First-principles data

Q: What does DFT-HSE06 give for Cu2Pd3O8 (Imm2)?
A: The density of states N(E) averaged over approximately EF ± 0.4 eV is 0.300 states/eV per atom.